## tetragonal La-Sn-Bi compound La₄SnBi₂ (I4̄2d)
r2SCAN+rVV10 results
resistivity times mean free path along worst axis: 54.6 ×10⁻¹⁶ Ω m²
spin polarisation of current: 63 %

## monoclinic HfZrNiP (hafnium zirconium nickel phosphide) (P2₁/m)
r2SCAN results
unscreened plasma energy of free electrons: 3.00 eV
least unscreened plasma energy over polarisations: 1.87 eV
lowest plasmon: 18.85 eV
sunlight absorbed by an opaque piece: 49 %
daylight through a 10 nm film: 33 %
width of hyperbolic range: 0.00 eV

## C10H6BrN3S (P-1)
r2SCAN+rVV10 results
bulk modulus: 11 GPa

## monoclinic AgCu₂TeO₆ (C2/c)
r2SCAN results
energy above hull: 94 meV/atom
cohesive energy: 3.66 eV/atom
density: 5.60 g/cm³
formation energy with spin-orbit coupling: -0.658 eV/atom

## orthorhombic Sr₃VN₃ (strontium vanadium nitride) (Cmcm), 600 K
r2SCAN results
lattice thermal conductivity within one 100 nm grain (a): 1.4 W/(m K)
lattice thermal conductivity within one 100 nm grain (b): 1.4 W/(m K)
lattice thermal conductivity within one 100 nm grain (c): 1.6 W/(m K)

## MnAl2O4 spinel (Fd-3m), temperature: 300
Boltzmann equation in r2SCAN+U results
mean width of the phonons, as a share of their frequency, at 300 K by the Boltzmann equation in r2SCAN+U: 1.09 %
share of the lattice thermal conductivity that is tunnelling between modes at 300 K by the Boltzmann equation in r2SCAN+U: 3.63 %

## CsAgFeF6 (Pnma)
r2SCAN+U results
largest spin moment within a sphere: 4.05 μB

## orthorhombic YMgPt₄Si₂ (yttrium magnesium platinum silicide) (Amm2)
r2SCAN results
bulk modulus: 159 GPa

## tetragonal In₄N₂AsSb (P4̄m2)
r2SCAN results
density: 6.264 g/cm³
mean distance to the nearest neighbour: 2.359 Å
lattice constant a: 3.943 Å
lattice constant c: 11.66 Å
mean distance from the In site to its 2 nearest neighbours: 2.254 Å

## rhombohedral Bi₆SeO₁₂ (101̄1) surface (R3̄), outermost layer O, subsurface Se and, on the other side, outermost layer O, subsurface Bi
r2SCAN results
mean surface energy: 0.52 J/m²
mean tensile surface stress averaged over directions: -0.4 N/m

## tetragonal Sr₂MnTe₂F₂ (P4̄m2)
HSE06 results
computed least direct gap: 2.93 eV
computed band gap with spin-orbit coupling: 2.57 eV

## CaMn2O4 (Cmcm)
r2SCAN+U results
energy of formation: -2.42 eV per atom

## rhombohedral Fe₃Cm(BO₃)₄ (R32)
r2SCAN+U results
distance to the next valence band of its spin: 0.15 eV

## monoclinic Cu₂Ga₂Te₃S (C2), V_Cu, at the defect's most favorable μ limit
r2SCAN+rVV10 with HSE06 band edges results
formation energy with Fermi level at valence band top (charge 0): 0.42 eV
formation energy with Fermi level at valence band top (charge -1): 0.46 eV

## cubic Sc₆Sn₂C (scandium tin carbide) (Fm3̄m)
SevenNet-0 (machine-learned potential) results
lowest optical phonon at the zone centre (negative if imaginary): 62.25 cm⁻¹

## orthorhombic HfZrTi₂Nb₄Ge₄ (Amm2)
r2SCAN results
longest distance from Zr to its first shell of neighbours: 2.760 Å

## orthorhombic Mo-Cr-Ru-Pt compound MoCrRuPt (Pmmm)
r2SCAN results
electrons per atom (filled shells, Pt 5d): 8.8
band centre from the Fermi level (filled shells, Pt 5d): -4.31 eV

## cubic Bi₁₂CoO₂₀ (bismuth cobalt oxide) (I23)
HSE06 results
electronic permittivity: 5.73
refractive index: 2.39
birefringence: 0.000
reflectance below the gap: 0.169
electronic polarisability: 77.3 Å³ per formula unit

## wurtzite ZnSe (P63mc)
RPA@r2SCAN results
energy of formation: -0.90 eV per atom
lab value: ZnSe (zincblende, F-43m): formation enthalpy -0.8457 eV/atom (300 K)

## delta′-Ti₂N (I4₁/amd), ε_biax = -2% in the (100) plane
PET-OMAD-S (machine-learned potential) results
lowest optical phonon at the zone centre (negative if imaginary): 211.7 cm⁻¹

## Pd8Sb (I4/mmm)
r2SCAN results
elastic constant (C11): 266 GPa
elastic constant (C12): 106 GPa
elastic constant (C13): 162 GPa
elastic constant (C33): 199 GPa
elastic constant (C44): 61.7 GPa
elastic constant (C66): 8.9 GPa

## monoclinic Zn₂Sn₂SbP₃ (C2), 600 K
r2SCAN+rVV10 results
lattice thermal conductivity (a): 7.8 W/(m K)
lattice thermal conductivity (b): 7.6 W/(m K)
lattice thermal conductivity (c): 8.7 W/(m K)

## PbGd2Br2 (P-3m1)
r2SCAN+rVV10 shifted to the HSE06 gap results
computed onset above band gap: 0.57 eV
onset of direct absorption at 10 per μm: 0.89 eV
efficiency of an ideal solar cell 0.5 μm thick by direct absorption: 1.9 %

## monoclinic LaPN₂ (C2/c)
r2SCAN results
electron Frohlich coupling: 1.53
electron polaron binding: 80 meV
electron polaron mass: 0.96 m_e
hole Frohlich coupling: 2.62
hole polaron binding: 137 meV
hole polaron mass: 3.3 m_e